First-principles data

crystal, space group, system, theory, remark, result, experiment
P63/mmc MnAs(10-11) on P-6m2 GaSe(0001), -, -, r2SCAN+rVV10, this method failed a lab check: work of separation, W_sep 0.325 J/m^2, -
ZrNi12Al3, P4/mmm, -, r2SCAN, -, net spin moment 0.15 μ_B/atom, -
rhombohedral CaCu4Ge2, R-3m, -, r2SCAN, -, unscreened free-carrier plasma energy ħω_p 5.35 eV; lowest principal unscreened plasma frequency 2.48 eV; lowest plasmon excitation energy 14.28 eV; −Re(ε)/Im(ε) at a wavelength of 633 nm 0.63; solar absorptivity of the opaque material 37 %; visible light transmittance of a 10 nm film 39 %, -
SrSc2F8, C2/m, Mg on Sc's site, HSE06, -, ε(−1/0) − E_v 1.33 eV; E_c − ε(−1/0) 6.77 eV, -
orthorhombic ordered Cd0.6Hg0.4Se0.8Te0.2, Imm2, -, SevenNet-l3i5+D3(BJ) (machine-learned potential), -, frequency of the lowest Γ-point optical mode (negative values denote imaginary frequencies) 18.50 cm⁻¹, -
orthorhombic KAuSe(100) surface, Cmcm, t_film = 9.7 Å, TPSS, -, surface IP 4.28 eV, -
Mo (110) on CaWO4 (001), -, -, r2SCAN+rVV10 with HSE06 band edges, -, E_c − E_F at the interface 1.32 eV, -
tetragonal Cu2MnHfS4, I-42m, -1% equibiaxial strain in (010), PET-OMat-S (machine-learned potential), -, energy difference ΔE with respect to the unstrained lattice 1.328 meV atom⁻¹; mean biaxial stress (tension positive) -1.045 GPa, -
monoclinic Sr2Co2O5, Cm, -, r2SCAN+U, -, bulk modulus B 78 GPa, -
triclinic CaGe2O5, -, -1.5% equibiaxial strain in (001), PBEsol, -, energy difference ΔE with respect to the unstrained lattice 4.290 meV atom⁻¹; mean biaxial stress (tension positive) -4.014 GPa, -
tetragonal BaSrIn, I4mm, -, r2SCAN, -, plasma frequency 3.19 eV; rms electron group velocity at E_F 5.46 ×10⁵ m/s; interconnect figure of merit ρλ 28.5 ×10⁻¹⁶ Ω m²; lowest Drude plasma frequency 2.48 eV; largest principal plasma frequency 3.49 eV; resistivity–mean free path product along the best axis 24.5 ×10⁻¹⁶ Ω m², -
tetragonal Sc4FeRh3(100) surface, I4/mmm, t_film = 11.2 Å, HSE06, -, density of states N(E) averaged over approximately E_F ± 0.2 eV 0.448 states/eV per atom; spin polarization P close to the Fermi level -3.10 %; largest single-site spin moment (m_max) 2.746 μ_B, -
pyroxene-type BiGaO3(012) surface, -, "terminated by 2 O, with BiGa beneath, from the bulk band edges", r2SCAN, -, surface IP 6.49 eV, -
orthorhombic Sr2SnC3, Pmm2, -, r2SCAN+rVV10, -, net spin moment 0.00 μ_B/atom, -
tetragonal ordered GaP0.8As0.2, I-4, -, GFN1-xTB (tight binding), -, frequency of the lowest Γ-point optical mode (negative values denote imaginary frequencies) 89.54 cm⁻¹, -
tetragonal TiCu5Sn2, P4/mmm, -, r2SCAN, -, V_zz(Ti) -0.33 ×10²¹ V/m²; asymmetry parameter η of the Ti EFG tensor 0.00; unsigned quadrupole coupling constant (QCC) of Ti 1.95 MHz; position of the highest-frequency peak in the titanium NQR spectrum 0.418 MHz, -
orthorhombic YHfZn4, Pmmm, -, r2SCAN, -, bulk modulus B 95 GPa, -
barytocalcite Ba0.5Ca0.5CO3, -, H in an interstitial position, DD-RSH-CAM, -, ε(−1/+1) − E_v 5.24 eV; E_c − ε(−1/+1) 4.20 eV, -
cubic palladium phosphide sulfide, P213, -, HSE06, -, calculated band-gap energy 0.00 eV, "PdPS (Pbcn): optical gap 1.38 eV (single crystal, 298 K, optical transmission)"
orthorhombic Pt2TiAl, Pmmn, -, r2SCAN, -, bulk modulus B 209 GPa, -
monoclinic Fe6Ge5, C2/m, -, r2SCAN, -, mean on-site force constant Φ_ii of Fe 138 N/m; mean on-site force constant Φ_ii of Ge 138 N/m, -
LaAcNpN4, I4mm, -, r2SCAN, -, size of the spin moment per neptunium atom with spin-orbit interaction included 1.09 μ_B, -
orthorhombic Li2Ba2Cd, Immm, -, r2SCAN, -, V_zz(Li) 0.12 ×10²¹ V/m²; V_zz(Ba) 2.03 ×10²¹ V/m²; asymmetry parameter η of the Ba EFG tensor 0.87; unsigned quadrupole coupling constant (QCC) of Ba 11.6 MHz, -
hexagonal dinickel germanide, P63/mmc, "substitutional Ga impurity at the Ni site (11-fold site), 1/24 substitution", PET-OMat-S (machine-learned potential), -, ΔE_sub 1.40 eV, -
trigonal Fr3Ce(PO4)2, P-3m1, -, r2SCAN+U, -, width of the fully spin-polarized energy window below the VBM 2.27 eV; CBM offset between the two spin channels 0.56 eV, -
trigonal SrPdTeO6, P312, valence-band holes, HSE06 + SOC, -, maximum PF/τ at 300 K 7.4 ×10¹⁰ W/(m K² s); maximum PF/τ at 600 K 16 ×10¹⁰ W/(m K² s); maximum PF/τ at 900 K 19 ×10¹⁰ W/(m K² s), -
tetragonal zinc gallium selenide, P-42c, -, HSE06, -, E_f -0.77 eV/atom, -
rhombohedral Ca2AuN, R3m, -, HSE06, -, "calculated smallest direct band-gap energy E_g,dir 1.16 eV; calculated band gap in the presence of spin-orbit coupling 0.88 eV; calculated smallest same-k valence-to-conduction gap with SOC 1.02 eV", -
orthorhombic ordered Hf0.5Ti1.5Sb, Pmc21, -, r2SCAN, -, density of states at the Fermi energy including spin-orbit interaction 0.68 per eV per atom, -
orthorhombic Ba2CuTaS5, Cmc21, -, r2SCAN, -, Ba 5d contribution to N(E_F) in states per eV per Ba atom 0.017; Cu 3d contribution to N(E_F) in states per eV per Cu atom 0.18; Ta 5d contribution to N(E_F) in states per eV per Ta atom 0.24; S 3p contribution to N(E_F) in states per eV per S atom 0.083, -
tetragonal BaSnS(112) surface, P4/nmm, -, r2SCAN+rVV10, -, work function φ 2.95 eV, -
monoclinic Pt2InBi2, P21/m, -, r2SCAN, -, 5d orbital population per Pt atom (occupied states) 9.0; centroid of the occupied Pt 5d PDOS (E_F = 0) -3.35 eV; 5s orbital population per In atom (occupied states) 1.3; centroid of the occupied In 5s PDOS (E_F = 0) -5.57 eV; 5p orbital population per In atom (occupied states) 1.8; centroid of the occupied In 5p PDOS (E_F = 0) -3.60 eV, -